Simulation summary

Compound & Symmetry & Case & Theory & Remark & Result \\
\hline
P$\bar{3}$m1 praseodymium(III) oxide (0001) on Fm$\bar{3}$m lithium hydride (100) & - & - & r2SCAN+rVV10 & - & work of separation 0.661 J/m²; shortest distance across 1.95 Å; interface dipole -0.232 eV \\
BaSrGaTaO$_{6}$ & F$\bar{4}$3m & - & PBE0, of the electrons alone, at long wavelengths & - & birefringence 0.000; refractive index 2.027 \\
Rb$_{2}$TlSbCl$_{6}$ & P2$_{1}$/c & - & r2SCAN+rVV10 & - & formation energy -1.62 eV/atom \\
Ba$_{3}$ZnON$_{2}$ & P4/mmm & (100)-oriented surface, half a layer of Ba$_{2}$O termination above BaZnN$_{2}$ & r2SCAN & The ionisation energy lies outside the usual range, so it may be wrong & surface energy 0.53 J/m2 \\
SrLaN$_{4}$ & C2 & - & r2SCAN & - & volume 14.9 Å³/atom \\
SnSbSe2 & P21/m & - & r2SCAN+rVV10 & has imaginary modes & most imaginary phonon frequency -64 cm-1; highest phonon frequency 217 cm-1 \\
Bi$_{4}$CoS$_{7}$ & C2/m & - & r2SCAN & - & elastic constant (C44) 11.2 GPa; elastic constant (C55) 20.2 GPa; elastic constant (C66) 36.7 GPa; elastic constant (C15) 1.9 GPa; elastic constant (C25) -1.3 GPa; elastic constant (C35) -0.9 GPa \\
tungsten trioxide & P$\bar{4}$2$_{1}$m & self-trapped hole polaron & r2SCAN & The perfect crystal gains by a distortion that a defect or a carrier set off in another calculation, so it is probably unstable at 0 K, and these numbers are for the undistorted form & trapping energy 0.19 eV; level above valence band 0.61 eV; distortion energy 0.42 eV \\